Simulation summary

| Formula | Space group | Theory | Volume per atom [A^3/atom] |
|---|---|---|---|
| ordered Hf₀.₅Zr₀.₅CoZn | Pm | DFT (PBEsol) | 14.7 |